* monoclinic SrOBr (C2/m): rVV10 E_form -2.25 eV/atom